- orthorhombic Cd₂PaPuO₈ (space group Cmmm, orthorhombic): DFT (r2SCAN) electron effective mass along [001] 17 mₑ, conduction-band effective mass along a 32 mₑ, effective electron mass in the b direction 34 mₑ
- Cu2Ga2STe3 (space group C2), +5.4% shear strain between [100] and [010]: BLYP+U calculated band gap E_g 0.19 eV
- rhombohedral SnSb₂Te₄ (0001)/rhombohedral KErTe₂ (0001): r²SCAN+rVV10 interfacial work of separation 0.34 J m⁻², closest atomic contact across the interface 3.66 Å, interface dipole Δ 2.59 eV
- monoclinic BiIn₂SbTe₆ (space group Pm, monoclinic), sheet, 1 layer: rVV10 energy of cleavage 0.43 J m⁻²
- rhombohedral LuInC₃N₆ (space group R3c, rhombohedral): DFT (PBEsol) average electron effective mass 0.88 mₑ
- Hf3CuZn12 (space group P4/mmm): DFT (r2SCAN) Hf 5d contribution to N(E_F) in states per eV per Hf atom 1.08, Cu 3d contribution to N(E_F) in states per eV per Cu atom 0.054, Zn 3d contribution to N(E_F) in states per eV per Zn atom 0.011
- MnCoAs (space group Pnma): r²SCAN + SOC μ_orb of Co (spins ∥ b) 0.032 Bohr magnetons
- Ca2PI (space group P3m1): GW (G0W0@PBE) calculated E_g (direct) 3.386 eV
- monoclinic Zr₃HfSe₂Te₆ (space group P2/m, monoclinic): rev-vdW-DF2 formation enthalpy -0.99 eV per atom
- tetragonal tungsten oxytetrachloride (space group I4, tetragonal): hybrid DFT (HSE06) calculated E_g (direct) 2.978 eV
- SnGe5 (space group P3m1), at 1.5 GPa: DFT (r2SCAN) ΔV/V_0 -2.228 %
- tetragonal ErPt₂Si₂ (space group P4/nmm, tetragonal): DFT (r2SCAN) largest phonon frequency in the Brillouin zone 410 cm-1, mean phonon frequency 186 cm-1, Debye characteristic temperature from the first moment of the phonon spectrum 357 K, width of the largest phonon bandgap 130 cm-1, zero-point vibrational energy 34.6 meV/atom, constant-volume specific heat capacity at 298 K 0.186 J/g·K